DFT results

rhombohedral Al2TeSe (space group R3m) by vdW-DF-C09 → unit-cell volume (hexagonal axes) 336.3 Å³, number of formula units Z 3
orthorhombic Li9Bi2Sb (lithium bismuth antimonide) (space group Immm) by DFT (PBEsol) → unit-cell volume 430.0 Å³, number of atoms in the cell 24
TiNi5 (space group Cmmm) by MACE-MPA-0 (machine-learned potential) → unit-cell volume 138.4 Å³, number of formula units Z 2
cubic SrCa3F8 (strontium calcium fluoride) (space group Pm-3m) by PET-OMAD-S (machine-learned potential) → unit-cell volume 166.9 Å³, number of atoms in the cell 12
tetragonal MgHgCl4 (magnesium mercury chloride) (space group P-4m2) by PBE+D3(BJ) → unit-cell volume 162.4 Å³, number of formula units Z 1
SmCoGa4 (space group Cmcm) by DFT (PBE) → unit-cell volume 423.6 Å³, number of atoms in the cell 24
Y2GeCl2 (space group R-3m) by r2SCAN+D4 → unit-cell volume (hexagonal axes, 15 atoms) 400.5 Å³
PdSi2 (space group P63/mmc) by PET-OMat-S (machine-learned potential) → unit-cell volume 92.61 Å³, number of formula units Z 2
tetragonal Sc3GaAlN5 (scandium gallium aluminum nitride) (space group I4mm) by DFT (PBEsol) → unit-cell volume 207.5 Å³, number of formula units Z 2
rhombohedral Sn3Ba3SiGe2 (space group R32) by SevenNet-0 (machine-learned potential) → unit-cell volume (hexagonal axes, 27 atoms) 884.7 Å³
rock-salt ZrC (space group Fm-3m) by optB86b-vdW → unit-cell volume 103.5 Å³, number of formula units Z 4, volume per atom 12.94 Å³
monoclinic Ga2AlF6 (gallium aluminum fluoride) (space group C2/m) by DFT (PBEsol) → unit-cell volume 226.1 Å³, number of atoms in the cell 18
Au2I3Br (space group P-1) by optB86b-vdW → unit-cell volume 393.5 Å³, number of formula units Z 2
orthorhombic Zr2AlIn intermetallic (space group Pmmm) by hybrid DFT (HSE06) → unit-cell volume 82.10 Å³, number of formula units Z 1
rhombohedral CaSrNaKCl6 (space group R3) by hybrid DFT (HSE06) → unit-cell volume (hexagonal axes) 906.7 Å³, number of formula units Z 3
SrCr2PaO8 (space group I-4m2) by r2SCAN+U → unit-cell volume 332.9 Å³, number of formula units Z 2
cubic Na3CaYSe4 (sodium calcium yttrium selenide) (space group P-43m) by DFT (PBE) → unit-cell volume 282.2 Å³, number of formula units Z 1
Tl2TaF7 (space group C2/c) by DFT (r2SCAN) → unit-cell volume 679.6 Å³, number of atoms in the cell 40
monoclinic SnMoO5 (tin molybdenum oxide) (space group P2_1/c) by r2SCAN+rVV10 → unit-cell volume (Z = 4) 328.4 Å³
B2 RuZr by DFT (PBEsol) → unit-cell volume 33.75 Å³, number of formula units Z 1, volume per atom 16.88 Å³
La4Bi3 (space group I-43d) by r2SCAN+rVV10 → unit-cell volume 959.8 Å³, number of formula units Z 4
Na2ClBr (space group R-3m) by PBEsol+D3(BJ) → unit-cell volume (hexagonal axes, 12 atoms) 270.9 Å³, volume per atom 22.57 Å³
triclinic PbSnAl2Y4Si4 (space group P-1) by AM05 → unit-cell volume 250.9 Å³, number of formula units Z 1
tetragonal SrTl2P4O12 (space group I-4) by DFT (r2SCAN) → unit-cell volume 590.5 Å³, number of formula units Z 2
BaCuScS3 (space group Cmcm) by DFT (r2SCAN) → unit-cell volume (Z = 4) 513.4 Å³, volume per atom 21.39 Å³
tetragonal Ga3Al2As5 (gallium aluminum arsenide) (space group I-4m2) by PET-MAD-S 1.6 (machine-learned potential) → unit-cell volume (20 atoms) 457.3 Å³
Sc6Ir3NiPd2 (space group Cmmm) by PET-OMat-S (machine-learned potential) → unit-cell volume 412.2 Å³, number of atoms in the cell 24
Si2GeP4 (space group P21/m) by DFT (PBEsol) → unit-cell volume (14 atoms) 305.4 Å³, volume per atom 21.82 Å³
rhombohedral TbZrSe2 (terbium zirconium selenide) (space group R-3m) by DFT (r2SCAN) → unit-cell volume (hexagonal axes) 267.2 Å³, number of formula units Z 3
monoclinic SnZrGeSiO8 (space group Pm) by DFT (PBEsol) → unit-cell volume 126.3 Å³, number of formula units Z 1
monoclinic YRuO4 (yttrium ruthenium oxide) (space group P2/c) by DFT (r2SCAN) → unit-cell volume (Z = 2) 144.4 Å³
Pd4Cu3 (space group R3) by EAM (force field) → unit-cell volume (hexagonal axes) 287.3 Å³, number of formula units Z 3